hexagonal YPO<sub>4</sub>, calculated at 600 K by DFT (r2SCAN) -> frequency below which heat is carried in 100 nm grains (50%) 71 cm-1, frequency below which heat is carried in 100 nm grains (90%) 483 cm-1
Au1 C1 N1 (#183), calculated at 300 K by r²SCAN+rVV10 -> frequency below which heat is carried in 100 nm grains (50%) 136 cm-1, frequency below which heat is carried in 100 nm grains (90%) 202 cm-1
Ni2 O6 Sr1 Te1 (#146), calculated at 600 K by r²SCAN+U -> frequency below which heat is carried in 100 nm grains (50%) 67 cm-1, frequency below which heat is carried in 100 nm grains (90%) 163 cm-1
Ni2 O6 Sn1 Zr1 (#146), calculated at 600 K by r²SCAN+U -> frequency below which heat is carried in 100 nm grains (50%) 90 cm-1, frequency below which heat is carried in 100 nm grains (90%) 221 cm-1
F8 Mo1 V2 (#12), calculated at 300 K by r²SCAN+U -> frequency below which heat is carried in 100 nm grains (50%) 77 cm-1, frequency below which heat is carried in 100 nm grains (90%) 260 cm-1
Ga1 O3 Sb1 (#148), calculated at 300 K by r²SCAN+rVV10 -> frequency below which heat is carried in 100 nm grains (50%) 70 cm-1, frequency below which heat is carried in 100 nm grains (90%) 210 cm-1
Al1 La1 O3 (#74), calculated at 300 K by DFT (r2SCAN) -> frequency below which heat is carried in 100 nm grains (50%) 234 cm-1, frequency below which heat is carried in 100 nm grains (90%) 476 cm-1
CdCrO4 (Cmcm), at 600 K by DFT (r2SCAN) -> frequency below which heat is carried in 100 nm grains (50%) 55 cm-1, frequency below which heat is carried in 100 nm grains (90%) 203 cm-1
H2 Hf1 S1 (#160), calculated at 600 K by DFT (r2SCAN) -> frequency below which heat is carried in 100 nm grains (50%) 105 cm-1, frequency below which heat is carried in 100 nm grains (90%) 184 cm-1
Nb1 O2 (#14), calculated at 600 K by DFT (r2SCAN) -> frequency below which heat is carried in 100 nm grains (50%) 103 cm-1, frequency below which heat is carried in 100 nm grains (90%) 302 cm-1
B1 Ca1 Fr1 O3 (#198), calculated at 300 K by DFT (r2SCAN) -> frequency below which heat is carried in 100 nm grains (50%) 33 cm-1
Cu1 Hf1 Rb1 S1 Se2 (#63), calculated at 300 K by DFT (r2SCAN) -> frequency below which heat is carried in 100 nm grains (50%) 52 cm-1, frequency below which heat is carried in 100 nm grains (90%) 128 cm-1
Cu1 Mn1 Rb1 Te2 (#119), calculated at 300 K by r²SCAN+rVV10 -> frequency below which heat is carried in 100 nm grains (50%) 38 cm-1, frequency below which heat is carried in 100 nm grains (90%) 71 cm-1
K1 Se2 Sm1 (#166), calculated at 300 K by r²SCAN+rVV10 -> frequency below which heat is carried in 100 nm grains (50%) 70 cm-1, frequency below which heat is carried in 100 nm grains (90%) 140 cm-1
La1 O1 Se1 (#64), calculated at 300 K by DFT (r2SCAN) -> frequency below which heat is carried in 100 nm grains (50%) 67 cm-1, frequency below which heat is carried in 100 nm grains (90%) 316 cm-1
Mg31 Ni1 O32 (#221), calculated at 300 K by r²SCAN+U -> frequency below which heat is carried in 100 nm grains (50%) 205 cm-1, frequency below which heat is carried in 100 nm grains (90%) 433 cm-1
K1 S1 Sc1 Se1 (#160), calculated at 600 K by DFT (r2SCAN) -> frequency below which heat is carried in 100 nm grains (50%) 82 cm-1, frequency below which heat is carried in 100 nm grains (90%) 180 cm-1
Cu2 Nd2 O5 (#55), calculated at 300 K by DFT (r2SCAN) -> frequency below which heat is carried in 100 nm grains (50%) 78 cm-1, frequency below which heat is carried in 100 nm grains (90%) 313 cm-1
Ga1 In1 S2 Se2 Zn1 (#5), calculated at 600 K by DFT (r2SCAN) -> frequency below which heat is carried in 100 nm grains (50%) 45 cm-1, frequency below which heat is carried in 100 nm grains (90%) 80 cm-1
NiCr2GeO6 (R3), at 600 K by r²SCAN+U -> frequency below which heat is carried in 100 nm grains (50%) 119 cm-1, frequency below which heat is carried in 100 nm grains (90%) 261 cm-1
ScI3 (R-3), at 300 K by r²SCAN+rVV10 -> frequency below which heat is carried in 100 nm grains (50%) 34 cm-1, frequency below which heat is carried in 100 nm grains (90%) 81 cm-1
Cr(SO4)F (C2/c), at 300 K by r²SCAN+U -> frequency below which heat is carried in 100 nm grains (50%) 101 cm-1, frequency below which heat is carried in 100 nm grains (90%) 378 cm-1
Na2 O3 Pt1 (#70), calculated at 600 K by DFT (r2SCAN) -> frequency below which heat is carried in 100 nm grains (50%) 80 cm-1, frequency below which heat is carried in 100 nm grains (90%) 222 cm-1
Rh5 Sb5 Ta4 (#82), calculated at 600 K by DFT (r2SCAN) -> frequency below which heat is carried in 100 nm grains (50%) 60 cm-1, frequency below which heat is carried in 100 nm grains (90%) 146 cm-1
S5 U2 Zr1 (#62), calculated at 300 K by DFT (r2SCAN) -> frequency below which heat is carried in 100 nm grains (50%) 45 cm-1, frequency below which heat is carried in 100 nm grains (90%) 119 cm-1
Bi1 Cl1 O2 Sr1 (#63), calculated at 600 K by DFT (r2SCAN) -> frequency below which heat is carried in 100 nm grains (50%) 63 cm-1, frequency below which heat is carried in 100 nm grains (90%) 410 cm-1
P3 Sc1 Sr3 (#62), calculated at 300 K by r²SCAN+rVV10 -> frequency below which heat is carried in 100 nm grains (50%) 58 cm-1, frequency below which heat is carried in 100 nm grains (90%) 171 cm-1
Ag1 Ba1 Te3 Y1 (#63), calculated at 300 K by r²SCAN+rVV10 -> frequency below which heat is carried in 100 nm grains (50%) 38 cm-1, frequency below which heat is carried in 100 nm grains (90%) 98 cm-1
Cu2 O5 Y2 (#62), calculated at 300 K by DFT (r2SCAN) -> frequency below which heat is carried in 100 nm grains (50%) 65 cm-1, frequency below which heat is carried in 100 nm grains (90%) 182 cm-1
As2 Ca1 Sr2 (#72), calculated at 300 K by r²SCAN+rVV10 -> frequency below which heat is carried in 100 nm grains (50%) 80 cm-1, frequency below which heat is carried in 100 nm grains (90%) 212 cm-1
BiAlSe (P21/m), at 600 K by r²SCAN+rVV10 -> frequency below which heat is carried in 100 nm grains (50%) 38 cm-1, frequency below which heat is carried in 100 nm grains (90%) 155 cm-1
RbNdO2 (R-3m), at 600 K by DFT (r2SCAN) -> frequency below which heat is carried in 100 nm grains (50%) 88 cm-1, frequency below which heat is carried in 100 nm grains (90%) 186 cm-1